Simulation summary

Formula; Space group; System; Method; Remark; Result
a-Bi2O3-SiO2-Nb2O5 (molar ratio 59.5:27.6:12.9); -; -; r2SCAN+rVV10; "a learned potential made the glass; this method failed its lab check; its conductivities tend to be low"; k_AF (T = 600 K) 0.577 W/(m·K)
trigonal Sn2Ir2Mg; P-3m1; +1.5% biaxial (11-20) strain at constant perpendicular cell length; r2SCAN; -; wavenumber of the lowest-lying optical phonon at the Brillouin zone centre (negative if imaginary) 70.19 cm-1
monoclinic Y4CdSe7; Cm; fixed MgY4Se7 cell; GW (G₀W₀@PBEsol); -; calculated band gap 1.46 eV
triclinic Mo2P3O12; P-1; -; r2SCAN+U; -; "ratio of bulk modulus to shear modulus 1.52; longitudinal elastic wave velocity (v_l) 5.67 km s⁻¹; transverse sound velocity 3.36 km s⁻¹; average sound velocity 3.72 km s⁻¹; Debye temperature 461 K; minimum phonon thermal conductivity 1.2 W/(m·K)"
trigonal MoRu2TiN4; P-3m1; under an applied pressure of 6 GPa; PBEsol; -; volume 9.5 A^3/atom
orthorhombic GaCoGe(201) slab; Pnma; spin-paired calculation; r2SCAN; -; surface energy γ 1.12 J m-2
cubic HgCa2Si; Fm-3m; -; MACE-MPA-0 (machine-learned potential); -; bulk modulus B 40 GPa
AlSiS; R-3m; holes; r2SCAN + SOC; The undoped crystal's own electrons and holes change the coefficient by 10 μV/K or more up to 10¹⁸ per cm³ at 900 K, and the second set's often at heavier doping and lower temperature too. Those values hang on the gap, and on giving electrons and holes the same relaxation time. r2SCAN usually makes a gap too narrow. HSE06 gives these bands a gap of 1.47 eV; "Seebeck coefficient at room temperature and a carrier concentration of 1e+18 cm⁻³ 514 μV K⁻¹; Seebeck coefficient at room temperature and a carrier concentration of 1e+19 cm⁻³ 319 μV K⁻¹; Seebeck coefficient at room temperature and a carrier concentration of 1e+20 cm⁻³ 134 μV K⁻¹; Seebeck coefficient at room temperature and a carrier concentration of 1e+21 cm⁻³ 13 μV K⁻¹"
tetragonal Mg6K3Cs4F19; I4/mmm; -; r2SCAN+rVV10; -; magnetic moment per atom 0.00 μ_B/atom
orthorhombic AlFe2Ge; Fmm2; spins antiparallel between neighbouring (001) planes; BEEF-vdW; doubtful: it includes the strain energy of another functional's geometry; E − E_FM (reference started ferromagnetic) -0.01 meV per Fe atom
rhombohedral YLiTe2; R-3m; -; HSE06; -; calculated smallest valence-to-conduction band separation at the same k-point 2.92 eV
TlMnCl3; Pnma; -; r2SCAN; -; bulk modulus B 39 GPa
MoP (10-11) [P-6m2] grown on Li2O (111) [Fm-3m], coincidence cell 2; -; -; r2SCAN+rVV10; this method failed a lab check: work of separation; separation work 0.805 J m-2
tetragonal Cu2HfMg; P4/mmm; -; r2SCAN; -; "nearest-neighbour Hf–Cu distance 2.74 Å; nearest-neighbour Mg–Cu distance 2.79 Å"
rhombohedral RhCa3NaO6; R-3c; -; r2SCAN; -; "electric field gradient V_zz at Na -1.42 ×10²¹ V/m²; asymmetry parameter of the electric field gradient at Na 0.21; magnitude of the Na quadrupole coupling constant 3.57 MHz; highest-frequency Na NQR line 1.80 MHz; electric field gradient V_zz at Ca -2.74 ×10²¹ V/m²; asymmetry parameter of the electric field gradient at Ca 0.36"
hexagonal MnLuC2; P63/mmc; -; PBEsol; -; "calculated density 9.78 g/cm^3; energy relative to competing phases 58 meV per atom; electronic density of states at the Fermi level N(E_F) 0.51 per eV per atom"
a-Si0.52B0.48O1.26N0.33; -; -; r2SCAN+rVV10; a learned potential made the glass; "isochoric specific heat capacity from harmonic phonons at 500 K 1.07 J/(g K); isochoric specific heat capacity from harmonic phonons at 600 K 1.16 J/(g K)"
tetragonal Pd2LaSi2; I4/mmm; 2p core orbital of silicon, reference: silicon, in space group 227; r2SCAN; -; "binding energy E_B (E_F = 0) 98.61 eV; XPS binding energy shift -0.18 eV; initial-state shift 0.29 eV; final-state screening contribution to the chemical shift -0.48 eV"
orthorhombic Ca2SbF; Cmce; -; r2SCAN+rVV10; -; "energy above the ground-state hull 83 meV per atom; cohesive energy 4.33 eV/atom; calculated density 3.70 g/cm^3; DFT+SOC formation energy -2.306 eV/atom"
tetragonal SnBeP2; I-42d; temperature: 300, grain: 1000; Boltzmann equation in r2SCAN; -; "average κ_L at room temperature (BTE, r2SCAN) 35.54 W/(m·K); smallest eigenvalue of the κ_L tensor at room temperature (r2SCAN-BTE) 32.98 W/(m·K); ratio of largest to smallest principal lattice thermal conductivity at room temperature from the phonon Boltzmann equation at the r²SCAN level 1.12; mean relative phonon linewidth at room temperature (BTE, r2SCAN) 0.28 %; off-diagonal share of the lattice thermal conductivity at room temperature from r2SCAN Boltzmann transport 0.39 %; r2SCAN-BTE mean phonon thermal conductivity κ_ph at room temperature with 1000 nm grains 21.78 W/(m·K)"
monoclinic C14H20CoSi2; P21; -; r2SCAN+rVV10; -; "average Bader volume per Co atom 10.9 Å^3; average Bader volume per Si atom 9.0 Å^3; average Bader volume per C atom 12.3 Å^3; average Bader volume per H atom 7.1 Å^3"
Li3AmP2; P-3m1; -; r2SCAN; -; "interband ε_2 at 0.5 eV 7.4; interband ε_2 at 0.75 eV 7.0; interband ε_2 at 1 eV 4.2; interband ε_2 at 1.25 eV 15; interband ε_2 at 1.5 eV 6.2; interband ε_2 at 2 eV 4.9"
C34H22N2S6; P-1; -; r2SCAN+rVV10; -; "energy above the ground-state hull 147 meV per atom; cohesive energy 5.33 eV/atom; calculated density 1.62 g/cm^3"
GaAl3N2As2; P3m1; -; r2SCAN; -; wavenumber of the lowest-lying optical phonon at the Brillouin zone centre (negative if imaginary) 60.16 cm-1